Simulation summary

A N-for-O substitution in CaFe2O4-type BaLa2O4 (Wyckoff 4c, x = 0.29, y = 0.25, z = 0.82) was studied in r2SCAN with HSE06 band edges, where its E(3+/2+) - E_VBM equals 1.33 eV, its E_CBM - E(3+/2+) equals 3.22 eV, its E(0/−) - E_VBM equals 2.16 eV and its E_CBM - E(0/−) equals 2.38 eV. A Sc-for-Hf substitution in orthorhombic RbHfF5 (Cmce, #64) was studied in DD-RSH-CAM, where its E(+/0) - E_VBM equals 2.69 eV, its E_CBM - E(+/0) equals 10.51 eV, its E(0/−) - E_VBM equals 4.09 eV and its E_CBM - E(0/−) equals 9.10 eV. Within HSE, a C-for-As substitution in chalcopyrite GaSb0.5As0.5 is found to have an E(0/−) - E_VBM of 0.01 eV and an E_CBM - E(0/−) of 1.05 eV. Within r2SCAN+rVV10 with HSE06 band edges, antisite Tb on the K sublattice in rhombohedral KTbS2 (R-3m, #166) (remark: further charges may be stable; 4f levels left out) is found to have an E(2+/+) - E_VBM of 2.95 eV, an E_CBM - E(2+/+) of 0.25 eV, an E(+/0) - E_VBM of 3.13 eV and an E_CBM - E(+/0) of 0.06 eV. A vacancy of Ge next to interstitial H in α-quartz GeO2 (P3121) was studied in HSE (remark: v_Ge–H_i can rearrange into a lower defect), where its E(0/−) - E_VBM equals 3.03 eV and its E_CBM - E(0/−) equals 2.44 eV. Te on Sb's site in Ca2Sb2S5 (P21/c) (site 4e at 0.38 0.66 0.95) was studied in HSE, where its E(+/−) - E_VBM equals 1.36 eV, its E_CBM - E(+/−) equals 0.78 eV, its E(−/3−) - E_VBM equals 1.69 eV and its E_CBM - E(−/3−) equals 0.46 eV. O vacancy in calcite-type InBO3 (R-3c) was studied in DD-RSH-CAM, where its E(2+/0) - E_VBM equals 4.17 eV, its E_CBM - E(2+/0) equals 2.23 eV, its E(0/−) - E_VBM equals 6.26 eV and its E_CBM - E(0/−) equals 0.14 eV. Within DD-RSH-CAM, a Br-for-S substitution in monoclinic Ba2P2S6 (P2_1/c, #14) (Wyckoff position 4e at (0.31, 0.53, 0.25)) (remark: further charges may be stable) is found to have an E(+/−) - E_VBM of 2.62 eV and an E_CBM - E(+/−) of 2.46 eV. A complex of a Ca-for-Al substitution and a Ca-for-Al substitution in AlN was studied in PBE0, where its E(2+/+) - E_VBM equals 0.46 eV, its E(+/0) - E_VBM equals 0.93 eV, its E(0/−) - E_VBM equals 1.38 eV and its E(−/2−) - E_VBM equals 2.23 eV. A Mn-for-vanadium substitution in triclinic Sr2BiV3O11 (P-1, #2) (2i site at (0.14, 0.11, 0.84)) was studied in HSE, where its E(−/2−) - E_VBM equals 2.72 eV and its E_CBM - E(−/2−) equals 1.33 eV. Antisite Se on the In sublattice in monoclinic In2Te2Se (Cc, #9) (on the 4a site, fractional coordinates 0.05, 0.26, 0.51) was studied in r2SCAN+rVV10 with HSE06 band edges, where its E(2+/+) - E_VBM equals 0.01 eV, its E_CBM - E(2+/+) equals 1.68 eV, its E(0/−) - E_VBM equals 0.71 eV and its E_CBM - E(0/−) equals 0.98 eV. Within HSE, H at an interstitial site in monoclinic NaSi (C2/c, #15) (remark: further charges may be stable) is found to have an E(+/−) - E_VBM of 1.10 eV and an E_CBM - E(+/−) of 0.58 eV. Within HSE, a Co-for-Ga substitution in rhombohedral ordered Ga0.5Al1.5O3 (R-3, #148) is found to have an E(+/0) - E_VBM of 0.96 eV, an E_CBM - E(+/0) of 5.92 eV, an E(0/−) - E_VBM of 2.97 eV, an E_CBM - E(0/−) of 3.91 eV, an E(−/2−) - E_VBM of 6.65 eV and an E_CBM - E(−/2−) of 0.23 eV. Within r2SCAN with HSE06 band edges, Mg on Al's site in In3AlN4 (Cm) is found to have an E(0/−) - E_VBM of 0.05 eV and an E_CBM - E(0/−) of 1.36 eV. A Sb-for-Te substitution in rhombohedral Ba4Nb2TeO12 (R3m, #160) was studied in HSE (remark: further charges may be stable), where its E(+/−) - E_VBM equals 0.88 eV and its E_CBM - E(+/−) equals 3.55 eV. A Be-for-B substitution in orthorhombic BaSbO(BO3) (Pnma, #62) was studied in HSE, where its E(+/−) - E_VBM equals 1.42 eV and its E_CBM - E(+/−) equals 3.41 eV.